Simulation summary

| crystal | symmetry | theory | remark | electronic part of the thermal conductivity at 300 K derived from the electrical resistivity via the W–F law [W/m·K] | B/G | longitudinal speed of sound [km/s] | S-wave velocity V$_S$ [km/s] | Debye sound velocity v$_D$ [km/s] | Debye temperature (Θ$_D$) [K] | κ$_{min}$ [W/m·K] |
|---|---|---|---|---|---|---|---|---|---|---|
| KCu2Se2 | I4/mmm | r2SCAN | metallic, and in good metals electrons carry most of the heat | 16 | 2.39 | 3.43 | 1.78 | 1.99 | 213 | 0.50 |
| tetragonal MgZrRuRh | P4mm, No. 99 | r2SCAN | metallic, and in good metals electrons carry most of the heat | 91 | 2.13 | 5.48 | 2.94 | 3.28 | 387 | 0.99 |